Computed values

With phonons alone in r2SCAN, at 300 K, we obtain for LiPt2Cu [P63/mmc] an electron MFP at 300 K from r²SCAN of 22.0 nm.

With r2SCAN+rVV10, we obtain for K2LiCrF6 [Fm-3m, No. 225] a ΔHf of -3.2 eV/atom.

With r²SCAN, we obtain for Lu3Nb2C5 [R-3m, No. 166] a rigidity modulus of 147.8 GPa and an E of 356 GPa.

Calculations on ZnHgSeTe [R3m] with Stillinger-Weber (force field) yield a GH of 19.13 GPa, an E_Hill of 51.47 GPa, an elastic stiffness constant C11 of 77.23 GPa, an elastic stiffness constant C12 of 41.55 GPa, an elastic stiffness constant C13 of 42.50 GPa and an elastic stiffness constant C33 of 94.40 GPa.

With r2SCAN+rVV10, for the best-conducting or the mean polarisation, we obtain for CaPtP [P-6m2, No. 187] a photon energy for an interband contribution of 1 to the imaginary permittivity (light polarized along the best-conducting direction or polarization-averaged) of 0.93 eV and an energy of the first plasmon for the polarisation of highest conductivity or averaged over polarisations of 14.71 eV.

With r2SCAN, quasi-harmonic to first order, we obtain for Mg2Co5SiB2 [P4/mbm] a r²SCAN orientation-averaged coefficient of linear thermal expansion at 300 K of 8.7 ×10⁻⁶ K⁻¹, a mean αL (r²SCAN, 300–1000 K) of 10.1 ×10⁻⁶ K⁻¹, a r2SCAN Grüneisen parameter γ at 300 K of 1.59 and a r2SCAN thermal pressure coefficient at 300 K of 5.27 MPa/K.

With rev-vdW-DF2, we obtain for LaBiOSe2 [P4/nmm, No. 129] a ΔHf of -1.8 eV/atom.

With r²SCAN, we obtain for KCu2NbSe4 [Ama2, No. 40] a theoretical density of 4.55 g/cm^3, an E_compound − E_competing phases of -2 meV atom⁻¹ and an E_coh per atom of 4.02 eV/atom.

Calculations on MgAgP [F-43m] with PET-OMAD-S (machine-learned potential) yield a lowest optical phonon frequency at Γ (imaginary shown as negative) of 167.6 1/cm.

With PBE+D3(BJ), we obtain for a 2D form of 1T-hafnium disulphide [P-3m1, No. 164] (number of layers: 3) an electron band mass of 0.43 m_0.

With r²SCAN, we obtain for NaSi2BO6 [P1, No. 1] an average volume per atom of 12 Å3/atom.

Calculations on ordered Mg0.5Zn0.5O [C2/m, No. 12] with PBE (remark: doubtful: it includes the strain energy of another functional's geometry) yield a ΔHf of -1.9 eV/atom.

Calculations on double perovskite barium indium niobate with GW (G0W0 from r2SCAN) yield a calculated bandgap of 5.5 eV.

With GLLB-SC, we obtain for ordered Mg0.25Cd0.75O [P3m1, No. 156] (uniaxial strain ε = +0.5% along [0001]) a calculated lowest direct band-gap energy E_dir of 1.429 eV.

Calculations on a sheet of 1T-HfSe2 [P-3m1] (1 layer) with LDA yield an energy of cleavage of 0.2 J m-2.

With r2SCAN+rVV10, we obtain for the Sc2PoO2(001) surface [I4/mmm, No. 139] a WF of 5.1 eV.

With r2SCAN+rVV10, we obtain for Hf5VTe2 [I4/mcm] an average volume per atom of 21 Å3/atom.

Calculations on Na3TlSnSe4 [P-43m, No. 215] with r²SCAN yield an average volume per atom of 36 Å3/atom.

With PET-OMAD-S (machine-learned potential), we obtain for Hf2TiC2N [P3m1] (remark: without LO-TO splitting) a highest-frequency Γ mode without LO–TO splitting of 663 1/cm.

Calculations on L12 LaPd3 [Pm-3m, No. 221] with BEEF-vdW yield a theoretical density of 9.75 g/cm^3 and a total DOS at the Fermi energy of 0.25 per eV per atom.

Calculations on beta1-NiZn [P4/mmm, No. 123] with r²SCAN yield a net magnetic moment μ of 0.0 μB per atom.

Calculations on ordered Sn0.5Si0.5O2 [Cmmm, No. 65] with a calculation of effective masses (r2SCAN on HSE06's structure, without spin-orbit coupling) yield an average hole effective mass of 1.48 m_0, a DOS effective mass of electrons mde of 0.31 m_0, an electron effective mass in the lightest direction of 0.28 m_0, a m*e along the heaviest axis of 0.33 m_0, a CB to CB+1 separation ΔE at the CBM k-point of 3.74 eV and a hole density-of-states effective mass of 1.43 m_0.

With LDA, we obtain for calcium dihydride [Fm-3m, No. 225] (remark: without LO-TO splitting) a highest-frequency Γ mode without LO–TO splitting of 961 1/cm.

Calculations on P8Cl [C2/m, No. 12] with a learned potential, harmonic, on a structure that the potential relaxed and DFT didn't yield a wavenumber of the lowest-lying q = 0 optical phonon computed with an ML potential (negative for an unstable mode) of 61 1/cm, an ω_max(Γ) (MLIP, no LO-TO splitting) of 499 1/cm, a lowest phonon frequency at cell-doubling wavevectors from a machine-learning potential (negative if imaginary) of 32 1/cm, a largest imaginary phonon frequency from a machine-learning potential (given as negative, 0 if none) of 0 1/cm, an upper limit of the phonon spectrum predicted by an ML potential of 499 1/cm and a ⟨ωph⟩ (ML potential) of 288 1/cm.

Calculations on MgO [Fm-3m] with PBEsol yield an electron band mass of 0.34 m_0.

Calculations on AgCuRu [P3m1, No. 156] with PBEsol yield a near-Fermi-level density of states (DOS, window half-width ≈ 0.2 eV) of 0.951 states/eV per atom, a mean carrier speed at the Fermi energy of 3.936 10⁵ m/s, a GH of 62.18 GPa, an E_Hill of 168.4 GPa, an elastic stiffness constant C11 of 314.3 GPa and an elastic stiffness constant C12 of 187.2 GPa.

With r²SCAN, we obtain for MoBe12 [I4/mmm, No. 139] a theoretical density of 3.11 g/cm^3, an E_coh per atom of 4.07 eV/atom and a total DOS at the Fermi energy of 0.12 per eV per atom. As measured, it has a density of 3.03 g/cm³ (X-ray density).

Calculations on Sb4Te3 [R3m, No. 160] with rev-vdW-DF2 yield a theoretical density of 6.23 g/cm^3 and a total DOS at the Fermi energy of 0.025 per eV per atom.

With PBE+SOC, we obtain for body-centered cubic elemental rubidium (-1.6% biaxial strain parallel to (001)) a near-Fermi-level density of states (DOS, window half-width ≈ 0.2 eV) of 0.764 states/eV per atom, a mean carrier speed at the Fermi energy of 8.041 10⁵ m/s, a direction-averaged Drude plasma frequency of 4.327 eV, an ab-plane unscreened plasma frequency of 4.331 eV, a Drude plasma frequency for light polarized along c of 4.317 eV and an orientation-averaged ρλ product of 22.16 10⁻¹⁶ Ω m². In experiments on unstrained Rb (Im-3m), the plasma energy is 3.65 eV (from optical plasma edge, core polarisation neglected).

Calculations on Dy2AuCd2Ge3 [P63/mmc, No. 194] with r²SCAN yield a ΔHf of -0.6 eV/atom.

Calculations on NaRaAs [P-62m, No. 189] with DD-r2SCANH with spin-orbit coupling yield a calculated bandgap of 1.3 eV.

With PBE, we obtain for ordered Rb0.5Li0.5Cl [Cmcm, No. 63] a theoretical density of 2.43 g/cm^3, an E_compound − E_competing phases of 3 meV atom⁻¹ and an E_coh per atom of 3.24 eV/atom.